With r²SCAN, we obtain for NiAgZn4 (C2/m) a volume of 13.7 Å³/atom.
With r²SCAN, we obtain for CaMgIn₂Al (No. 119) a crystallographic density D_x of 4.275 g/cc, a mean nearest-neighbour distance of 2.931 Å, an a-axis lattice constant of 4.484 Å, a c-axis lattice parameter of 12.40 Å and an average nearest-neighbor distance at the 5-coordinate In site of 2.812 Å.